DFT results

According to DFT-r2SCAN, SrCu$_2$Sn$_2$ [I4/mmm, #139] has a magnetic moment of 0.00 μB per formula unit.
At the TASK level, Cr$_2$RuIr$_5$ [I4/mmm, #139] (remark: doubtful; another spin order may be lower) shows a net magnetic moment of 2.51 μB/formula unit.